Compound	Space group	System	Method	Result
iron boride Fe5B6	Cmmm, no. 65	(131)-oriented surface	DFT (r2SCAN)	work function 4.98 eV
MgAlTaWN4	Pmn21	-	DFT (r2SCAN)	computed minimum direct band gap 1.59 eV